Simulation summary

We ran optB88-vdW on ZrVSn [P4/nmm] and found that its ΔHf is -0.28 eV per atom. When Tl3Ba2NpS6 [C2/m] is calculated with r2SCAN+rVV10, the magnitude of the Np spin magnetic moment with spin-orbit coupling is 2.18 μ_B. When TiGeO4 [P21/c] is calculated with r²SCAN, the calculated electronic band gap is 1.95 eV. We ran r2SCAN+rVV10 on Cs2CeThSe4 [P2/m] and found that its calculated electronic band gap is 0.00 eV.